We ran r2SCAN meta-GGA on MgAlF$_{5}$ (Immm) and found that its formation energy per atom is -3.81 eV per atom.

When BaPt$_{2}$Ga (Pmmn) is calculated with r2SCAN meta-GGA, the Ga quadrupolar coupling constant C$_{Q}$ (absolute value) is 32.6 MHz and the highest nuclear quadrupole resonance frequency of gallium is 16.4 MHz.

When SrYAgTe$_{3}$ (Cmcm) is calculated with r2SCAN+rVV10, the E_above_hull is 11 meV/atom, the E$_{coh}$ per atom is 4.25 eV per atom, the calculated density is 6.04 g/cm^3 and the energy of formation including the spin-orbit interaction is -1.412 eV per atom.

When Y4Fe2Ga5 (P2/m) is calculated with r2SCAN meta-GGA, the mean Bader basin volume V$_{Bader}$ of Y is 17.0 Å^3, the mean Bader basin volume V$_{Bader}$ of Fe is 19.8 Å^3 and the mean Bader basin volume V$_{Bader}$ of Ga is 25.1 Å^3.

When cotunnite-type CaH$_{2}$ (Pnma) is calculated with r2SCAN meta-GGA, the magnetization M is 0.00 μB/atom.

When a (10-11)-oriented MAX-phase Ti$_{2}$GaC surface (terminated by a half layer of C over Ga) is calculated with r2SCAN meta-GGA, the isotropic part of the surface stress tensor (positive for tension) is 0.9 N/m.

When MgYAu$_{2}$Zn$_{2}$ (P-3m1) is calculated with PET-OMAD-S (machine-learned potential) (remark: without LO-TO splitting), the highest Γ-point phonon frequency is 243 1/cm.

When YVRh$_{2}$Sb$_{2}$ (Pmn2$_{1}$) is calculated with r2SCAN meta-GGA, the number of 4d electrons per yttrium atom in filled states is 2.2, the occupied Y 4d band center relative to the valence band maximum is -2.31 eV, the number of 3d electrons per vanadium atom in filled states is 3.8, the occupied V 3d band center relative to the valence band maximum is -1.76 eV, the number of 4d electrons per rhodium atom in filled states is 8.4 and the occupied Rh 4d band center relative to the valence band maximum is -2.80 eV.